DFT results

At the r2SCAN+rVV10 level, RbAg(OH)4 (C2/m) shows a unit cell volume of 228.8 Å³ and a number of atoms in the cell of 20.

At the PBEsol level, ordered In0.4Ga0.6P (R3m) shows a unit cell volume (hexagonal axes) of 665.3 Å³ and a number of atoms in the cell of 30.

According to r2SCAN-L, W2SiGe3 (Amm2) has a unit cell volume of 178.2 Å³ and a number of formula units Z of 2.

According to PBEsol, Ir8In (I4/mmm) has a unit cell volume (18 atoms) of 263.4 Å³ and a volume per atom of 14.63 Å³.

According to r2SCAN+D3(BJ)-ATM, Sb2S5 (C2/c) has a unit cell volume (Z = 4) of 682.1 Å³.

According to r2SCAN+U, Hg2NiWO6 (P312) has a unit cell volume (20 atoms) of 288.2 Å³ and a volume per atom of 14.41 Å³.

At the r2SCAN level, Zr3Zn (Pm-3n) shows a unit cell volume of 165.0 Å³ and a number of atoms in the cell of 8.

At the r2SCAN+rVV10 level, C17H12BrFN2O2 (P-1) shows a unit cell volume (Z = 2) of 730.1 Å³.

At the r2SCAN level, Ti4NbIn3 (I4/mmm) shows a unit cell volume of 295.0 Å³ and a number of atoms in the cell of 16.

According to r2SCAN, Hf6N (P-31m) has a unit cell volume (Z = 1) of 137.1 Å³.

According to r2SCAN, Ba3Al2Ge3 (Cmcm) has a unit cell volume of 1022 Å³, a number of formula units Z of 4 and a volume per atom of 31.95 Å³.

According to rev-vdW-DF2, AlSb (F-43m) has a unit cell volume (Z = 4) of 238.8 Å³ and a volume per atom of 29.85 Å³.

According to r2SCAN+rVV10, K3TlNbO3F3 (Amm2) has a unit cell volume of 752.8 Å³ and a number of atoms in the cell of 44.

According to PET-MAD-S 1.6 (machine-learned potential), Na3PSe4 (Pmn21) has a unit cell volume (16 atoms) of 476.8 Å³.

According to PET-MAD-S 1.6 (machine-learned potential), TlCdRhBr6 (P312) has a unit cell volume (9 atoms) of 298.3 Å³.

At the PET-OMAD-S (machine-learned potential) level, GaInN2 (P3m1) shows a unit cell volume of 161.2 Å³, a number of formula units Z of 3 and a volume per atom of 13.43 Å³.